{"compound": "Sr2BiTaO6", "space_group": "Pmm2, No. 25", "method": "rev-vdW-DF2", "unit cell volume [Å³]": 168.4, "number of formula units Z": 1}
{"compound": "Y2PdTe3", "space_group": "Pnma, No. 62", "method": "r2SCAN+rVV10", "cell volume V (24 atoms) [Å³]": 636.5}